Computed values

DFT (r2SCAN) run on LiPtGa(10-12) slab (P63/mmc, no. 194) finished: work function Φ = 4.16 eV
DFT (r2SCAN) run on silicon carbide (SiC) (P-3m1, no. 164) finished: density ρ = 3.12 g cm⁻³, energy above the lowest-energy combination of other phases = 202 meV atom⁻¹, cohesive energy (E_coh) = 6.24 eV/atom [experiment: SiC (6H, P63mc): density = 3210 kg/m³, or 3.21 g/cm³ (300 K); SiC (zincblende, F-43m): cohesive energy = 6.15 eV per atom]
DFT (PBEsol) run on Ti2Nb2Ru (R-3m, no. 166) finished: lowest optical phonon frequency at Γ (imaginary shown as negative) = 159.0 cm-1
r²SCAN with HSE06 band edges run on ordered AlAs0.5P0.5 (P-4m2, no. 115), interstitial H atom (H_i), at the chemical potential limit most favorable to the defect finished: defect formation energy ΔH_D,q (q = +1, E_F = E_V) = 0.90 eV, defect formation energy ΔH_D,q (q = -1, E_F = E_V) = 3.24 eV
DFT (r2SCAN) run on CdZnO2 (Cmc21) finished: ΔH_f = -1.38 eV/atom
r²SCAN + SOC run on lithium hexafluorophosphate (LiPF6) (R-3, no. 148), holes in the valence band (remark: The holes are so heavy that they may hop rather than move in bands, which the calculation assumes) finished: Seebeck coefficient α for a doping density of 1e+18/cm³ at 600 K = 943 uV/K, Seebeck coefficient α for a doping density of 1e+19/cm³ at 600 K = 745 uV/K, Seebeck coefficient α for a doping density of 1e+20/cm³ at 600 K = 546 uV/K, Seebeck coefficient α for a doping density of 1e+21/cm³ at 600 K = 347 uV/K
r²SCAN+rVV10 with HSE06 band edges run on rhombohedral BaTiO3(11-20) with a BaGeF6(01-12) overlayer finished: valence band offset (BaGeF6 relative to BaTiO3) = -3.73 eV, conduction band offset (BaGeF6 relative to BaTiO3) = 1.16 eV
r²SCAN+rVV10+SOC run on Ba2Au3Si (Pmm2), Ga substituting for Au (next to 2 Si), 1 in 12 finished: density of states within about 0.4 eV of the Fermi energy = 0.495 states/eV per atom
r²SCAN+rVV10 run on YSc2Te4 (C2/m, no. 12) finished: ratio of absorption cross-section to particle volume for a small sphere suspended in water at wavelengths of 400 to 700 nm = 8.9 μm²/μm³, ratio of absorption cross-section to particle volume for a small sphere suspended in water at wavelengths of 700 to 1350 nm = 5.7 μm²/μm³
r²SCAN+rVV10 run on Ba3AlP3 (Cmce, no. 64) finished: net magnetization = 0.00 μB/atom
HSE06 fit to orders, Monte Carlo run on Mn2In2O7 (Fd-3m, no. 227), couplings: orders-hse06, transition: Curie, tesla: 5, scale: 0.4 (remark: with the couplings times 0.4) finished: Curie temperature from HSE06 energy mapping = 48 K [experiment: Curie temperature = 120 K (pyrochlore)]
DFT (r2SCAN) run on Mg8Zn2Ga3 (Cmmm, no. 65) finished: ε_2^inter(0.5 eV) = 136, ε_2^inter(0.75 eV) = 65, ε_2^inter(1 eV) = 41, ε_2^inter(1.25 eV) = 33, ε_2^inter(1.5 eV) = 31, ε_2^inter(2 eV) = 22
DFT (r2SCAN) run on ScMgGa4 (Immm, no. 71) finished: L* value = 84, CIELAB a* = 0.00, CIELAB b* (+ yellow, − blue) = 0.00, colour coordinate C* (CIELAB) = 0.00
DFT (r2SCAN) run on W2As3 (P21/m, no. 11) finished: ε′(633 nm) = 10, imaginary part of the dielectric function at 633 nm = 17
SevenNet-l3i5 (machine-learned potential) run on SrLaBiZrO6 (R3, no. 146) finished: elastic Debye temperature θ_D = 310.2 K
r²SCAN+rVV10 run on amorphous Al66Zr34 oxide (remark: a learned potential made the glass) finished: specific heat capacity in the harmonic approximation at 500 K = 0.754 J/g·K, specific heat capacity in the harmonic approximation at 600 K = 0.788 J/g·K